- cubic Nb3Pd (Pm-3n): DFT-LDA electronic DOS in a window of about ±0.2 eV centered on the Fermi energy 1.197 states/eV per atom
- trigonal Hf2TaS2Se4 (P3m1), +1.6% uniaxial strain along [0001]: MS-PBEl electronic DOS in a window of about ±0.2 eV centered on the Fermi energy 0.290 states/eV per atom
- Pd6SbTe2 (I4mm), -0.5% biaxial strain in the (001) plane: r2SCAN meta-GGA electronic DOS in a window of about ±0.2 eV centered on the Fermi energy 0.508 states/eV per atom, E_strain 0.443 meV per atom, direction-averaged in-plane stress σip (positive for tension) -0.494 GPa
- trigonal Sc3Zn2Ga (P-3m1), +1.6% biaxial strain in the (0001) plane: v2-sregTM electronic DOS in a window of about ±0.2 eV centered on the Fermi energy 0.757 states/eV per atom
- cubic MgHf3C (Pm-3m), on the lattice of MgTi3C: r2SCAN+SOC electronic DOS in a window of about ±0.2 eV centered on the Fermi energy 0.355 states/eV per atom
- tetragonal LaNiGe (P4/nmm), (100) surface plane, 8.4 Å film: mBEEF electronic DOS in a window of about ±0.2 eV centered on the Fermi energy 0.741 states/eV per atom
- tetragonal Fe5NiGa2 (I4/mmm), -3% biaxial strain in the (100) plane, other dimensions held: optB86b-vdW electronic DOS in a window of about ±0.2 eV centered on the Fermi energy 0.808 states/eV per atom, near-EF spin polarization -26.52 %, highest spin moment of any atom 2.268 Bohr magnetons
- monoclinic NbPtS2Se2 (Pm), at 1 GPa: TPSS electronic DOS in a window of about ±0.2 eV centered on the Fermi energy 0.499 states/eV per atom
- orthorhombic Mg6Pd2AlGa (Pmm2), -0.5% uniaxial strain along [010]: DFT (PBEsol) electronic DOS in a window of about ±0.2 eV centered on the Fermi energy 0.365 states/eV per atom, σ (uniaxial, tension positive) -0.394 GPa
- rutile VO2: LDA+SOC electronic DOS in a window of about ±0.2 eV centered on the Fermi energy 0.665 states/eV per atom, highest spin moment of any atom 0.893 Bohr magnetons, largest magnitude of the atomic orbital moment μL 0.019 Bohr magnetons
- tetragonal HfZrZnIn (I4/mmm), at 10 GPa: DFT (PBEsol) electronic DOS in a window of about ±0.2 eV centered on the Fermi energy 0.743 states/eV per atom
- orthorhombic V3Hf4Ga (Pmmm): HSE06 hybrid DFT electronic DOS in a window of about ±0.2 eV centered on the Fermi energy 0.338 states/eV per atom, near-EF spin polarization -81.22 %, highest spin moment of any atom 2.423 Bohr magnetons
- tetragonal ZrPdAg (I4mm): r2SCAN meta-GGA electronic DOS in a window of about ±0.2 eV centered on the Fermi energy 0.427 states/eV per atom, average Fermi velocity 4.893 10⁵ m/s, direction-averaged Drude plasma frequency 4.171 eV, intraband plasma frequency ωp (E ∥ ab) 4.316 eV, ħω_p,c 3.867 eV, orientation-averaged ρλ product 15.76 10⁻¹⁶ Ω m²
- tetragonal ScTi2BiO6 (I4mm): MS-B86bl electronic DOS in a window of about ±0.2 eV centered on the Fermi energy 0.172 states/eV per atom, near-EF spin polarization 80.17 %, highest spin moment of any atom 0.781 Bohr magnetons
- tetragonal Au2Cu2SnSb (I4mm): SOGGA11 electronic DOS in a window of about ±0.2 eV centered on the Fermi energy 0.334 states/eV per atom
- rhombohedral Y2VAu3 (R-3m): rVV10 electronic DOS in a window of about ±0.2 eV centered on the Fermi energy 1.231 states/eV per atom, near-EF spin polarization 19.18 %, highest spin moment of any atom 2.204 Bohr magnetons
- monoclinic AlNi (C2/m), +1.5% biaxial strain in the (001) plane: MS-B86bl electronic DOS in a window of about ±0.2 eV centered on the Fermi energy 0.407 states/eV per atom
- tetragonal BaRhRuSn2 (P4/nmm): HSE06 hybrid DFT (remark: doubtful: the k-mesh, or the interpolation on it, may be too coarse) electronic DOS in a window of about ±0.2 eV centered on the Fermi energy 0.501 states/eV per atom
- monoclinic Ti4Mo3 (Cm), +2% biaxial strain in the (010) plane: DFT (PBEsol) electronic DOS in a window of about ±0.2 eV centered on the Fermi energy 1.215 states/eV per atom, E_strain 10.59 meV per atom, direction-averaged in-plane stress σip (positive for tension) 5.133 GPa
- CaY2InN (P4/mmm): DFT-LDA electronic DOS in a window of about ±0.2 eV centered on the Fermi energy 0.249 states/eV per atom
- L10 TaIr: rev-vdW-DF2 electronic DOS in a window of about ±0.2 eV centered on the Fermi energy 0.729 states/eV per atom, average Fermi velocity 6.463 10⁵ m/s
- rhombohedral Zr3Nb3Ir2 (R32): r2SCAN meta-GGA (remark: doubtful: the average over energy may be far from the value at the Fermi level itself, and can even change the other way) electronic DOS in a window of about ±0.2 eV centered on the Fermi energy 0.758 states/eV per atom
- tetragonal TaAgPtPd (I-4m2), on the lattice of TaRhPtPd: r2SCAN+SOC electronic DOS in a window of about ±0.2 eV centered on the Fermi energy 0.861 states/eV per atom, average Fermi velocity 2.416 10⁵ m/s
- tetragonal YTaGe (I4/mmm): HSE06 hybrid DFT electronic DOS in a window of about ±0.2 eV centered on the Fermi energy 0.657 states/eV per atom
- tetragonal LaRhPdGa2 (P4/nmm), (100) surface plane, 8.7 Å film: vdW-DF3-opt2 electronic DOS in a window of about ±0.2 eV centered on the Fermi energy 0.765 states/eV per atom
- Pd8Mn (I4/mmm): DFT (PBEsol) electronic DOS in a window of about ±0.2 eV centered on the Fermi energy 1.408 states/eV per atom, near-EF spin polarization 14.68 %, Voigt–Reuss–Hill shear modulus 64.45 GPa, E_VRH 173.9 GPa, C11 301.1 GPa, C12 105.9 GPa
- HfPd2 (I4/mmm): N12 electronic DOS in a window of about ±0.2 eV centered on the Fermi energy 0.616 states/eV per atom, average Fermi velocity 4.103 10⁵ m/s
- orthorhombic Hf3Pb (Cmcm): BEEF-vdW (remark: doubtful) electronic DOS in a window of about ±0.2 eV centered on the Fermi energy 0.855 states/eV per atom
- monoclinic Sr2AgAl (P2_1/m): DFT-LDA electronic DOS in a window of about ±0.2 eV centered on the Fermi energy 0.732 states/eV per atom
- monoclinic Al2Mo5 (C2/m): DFT (PBEsol) electronic DOS in a window of about ±0.2 eV centered on the Fermi energy 0.739 states/eV per atom
- PbCuO2 (Cmmm): N12 electronic DOS in a window of about ±0.2 eV centered on the Fermi energy 0.402 states/eV per atom
- CsCl-type PdAl, +2.25% shear strain between [110] and [001]: SCAN electronic DOS in a window of about ±0.2 eV centered on the Fermi energy 0.298 states/eV per atom, average Fermi velocity 10.89 10⁵ m/s, E_strain 2.091 meV per atom, shear stress τ 2.197 GPa